Simulation summary

* Sc6TeO12 (R-3, rhombohedral), element: O: GIPAW in r2SCAN-L, on the structure from r2SCAN mean shift of ¹⁷O 358 ppm, largest span of ¹⁷O's shielding 154 ppm